First-principles data

* tetragonal Zr3TiO8 (space group I-42m, No. 121): DFT-PBEsol unit cell volume 262.0 Å³, number of atoms in the cell 24
* CuMnVO4 (space group Cmcm): r2SCAN+U unit cell volume 323.7 Å³, number of formula units Z 4
* MnNiZn2 (space group P4/mmm): PET-OMat-S (machine-learned potential) unit cell volume 51.03 Å³, number of formula units Z 1
* orthorhombic ZrMoN (space group Pmn2_1, No. 31): BEEF-vdW unit cell volume (Z = 2) 83.74 Å³